Computed values

| Formula | Symmetry | Theory | Remark | Result |
|---|---|---|---|---|
| CeNiCu | Pnma | r²SCAN | - | total magnetic moment per formula unit 0.56 μB |
| Sr$_2$Ca$_3$As$_3$ | P6$_3$/mcm, no. 193 | r2SCAN+rVV10 | the magnetic order is undecided | magnetic moment per formula unit 0.92 μB |
| NaBaP | P-62m | r2SCAN+rVV10 | - | net magnetic moment 0.00 μB/formula unit |
| TlBH$_4$ | P6$_3$mc, no. 186 | r²SCAN | - | magnetic moment 0.00 μB per formula unit |
| Mg2SeS | R3m | r²SCAN | - | total magnetic moment 0.00 μB per formula unit |
| YCoZn11 | C2/m | r²SCAN | - | net magnetisation 0.00 μB per formula unit |
| Cs5Ge3 | P-4b2 | r²SCAN | the magnetic order is undecided | magnetic moment 0.2 μB per formula unit |
| AgFeI$_4$ | C2, no. 5 | SOGGA11 | - | total magnetic moment per formula unit 0.00 μ_B |
| RbLaO$_2$ | R-3m, no. 166 | r2SCAN+rVV10 | - | magnetic moment 0.00 μB per formula unit |
| In2P3N7 | P-421m | r²SCAN | - | total spin moment per formula unit 0.00 μB |
| InGaSnO$_5$ | P2/m, no. 10 | HSE | - | total magnetic moment per formula unit 0.00 μ_B |
| Li$_4$Ca$_2$MgSi$_2$N$_6$ | C2/m, no. 12 | r²SCAN | - | net magnetic moment 0.00 μB per formula unit |